Computed values

- monoclinic KZnCrTe₃ [No. 11]: r2SCAN+rVV10 volume 29.5 Å³/atom
- cubic MgTiCuZn [No. 216], +2% biaxial strain in the (110) plane: AM05 volume 15.3 Å³/atom